Calculated properties

According to BLYP, MoO2 (Pa-3) (remark: another spin order may be lower) has a net magnetic moment of 1.85 μB/formula unit.

According to r²SCAN, IrIn31Sb32 (Cm) has a magnetic moment of 0.00 μB/formula unit.

According to r2SCAN+rVV10, trigonal Tl2PbS2 (P-3m1, No. 164) has a total magnetic moment per formula unit of 0.00 μB.

At the MS2 level, MgCdMn4Te6 (P3m1) (remark: not the ground state) shows a magnetic moment of 20.00 μB/formula unit.

At the r²SCAN level, tetragonal Ti3S (I-4, No. 82) shows a net moment of 0.00 μB/formula unit.

At the HSE06 level, SrFeOsO6 (P312) (remark: doubtful) shows a magnetic moment per formula unit of 0.00 μB.

According to PBE+D3, spessartine (Mn3Al2Si3O12) (remark: D3 may have made this false; in its own antiferromagnetic order) has a net magnetic moment of 0.00 μB per formula unit.

At the r2SCAN+U level, trigonal Rb2AgCrCl6 (P-3m1, No. 164) shows a magnetic moment per formula unit of 0.00 μB.

According to r2SCAN+U, orthorhombic Rb2Co2O5 (Cmc21, No. 36) has a total magnetic moment of 0.00 μB per formula unit.

According to r²SCAN, hexagonal CaCo3Ga2 (P6/mmm, No. 191) has a magnetic moment per formula unit of 0.00 μB.

According to PBE, tetragonal LaMn9Si2 (I41/amd, No. 141) (remark: another spin order may be lower) has a magnetic moment per formula unit of 9.58 μB.

At the r2SCAN+U level, mullite-type BiMn2O5 shows a magnetic moment of 0.00 μB/formula unit.

At the r2SCAN+rVV10 level, hexagonal MoVS4 (P-6m2, No. 187) shows a net moment of 0.96 μB/formula unit.

At the r²SCAN level, rhombohedral PaFeH6 (R-3m, No. 166) shows a magnetic moment of 0.00 μB per formula unit.

According to r²SCAN, orthorhombic HfTi2O6 (Fddd, No. 70) has a magnetic moment of 0.00 μB/formula unit.

According to r²SCAN, trigonal KSbF6 (P-31c, No. 163) has a net magnetic moment of 0.00 μB/formula unit.

At the HISS level, Ni4Au2Ag3 (C2/m) (remark: another spin order may be lower) shows a total spin moment per formula unit of 3.93 μB.

According to r²SCAN, hexagonal Lu3NS3 (P63/m, No. 176) has a net magnetic moment of 0.00 μB per formula unit.

At the HSEsol level, orthorhombic In3SnTeBr3 (Pmm2, No. 25) shows a magnetic moment of 0.00 μB per formula unit.

According to r2SCAN+U+rVV10, monoclinic TiVCl4 (P2/m, No. 10) (remark: the magnetic order is undecided) has a total spin moment of 1.00 μB/formula unit.

At the r²SCAN level, η-Ti4Ni2N shows a net moment per formula unit of 0.00 μB.

At the r2SCAN+U level, VOF2 (Cc) shows a total spin moment per formula unit of 0.00 μB.

According to r²SCAN, orthorhombic Ba2ScInO5 (Pmc21, No. 26) has a magnetic moment of 0.00 μB/formula unit.

At the HSE06+D3(BJ) level, CuRhF4 (Cmmm) (remark: doubtful) shows a total spin moment per formula unit of 0.00 μB.